Computed values

Crystal  Space group  System  Functional  Remark  Result  measured
Sm4Si2O7S3  I41/amd  -  r2SCAN meta-GGA  4f levels left out  energy above hull 0.0 meV/atom; density 5.88 g/cm³  density = 5.89 g/cm³ (single crystal, calculated from the X-ray cell)
Sr3TeSe2  P-3m1  -  r2SCAN+SOC  -  undoped Seebeck coefficient (a, 900 K) -390 μV/K; undoped Seebeck coefficient (c, 900 K) -1111 μV/K  -
CaPdAlSi2  I-4m2  (100) in-plane biaxial strain of +2.4%  SevenNet-l3i5 (machine-learned potential)  -  lowest optical phonon at the zone centre (negative if imaginary) -43.81 cm⁻¹  -
MnPd4In3  P4/mmm  -  r2SCAN meta-GGA  -  magnetisation 0.38 T; spin polarisation at Fermi level -10 %  -
K3Os(SO2)(CN)4·H2O (100)  P-1  a half-occupied layer of K termination above H, from the bulk band edges  r2SCAN+rVV10  -  surface ionization energy 4.60 eV  -
MnRh5Zn6  Immm  -  r2SCAN meta-GGA  -  energy of the cheapest swap of two unlike atoms 0.06 eV  -
TbNiC2  Amm2  -  r2SCAN meta-GGA  -  volume 12.2 Å³/atom  -
Ca2Rh3Ir2B4  Fmmm  -  r2SCAN meta-GGA  -  interband ε2 (0.5 eV) 21; interband ε2 (0.75 eV) 18; interband ε2 (1 eV) 17; interband ε2 (1.25 eV) 21; interband ε2 (1.5 eV) 19; interband ε2 (2 eV) 18  -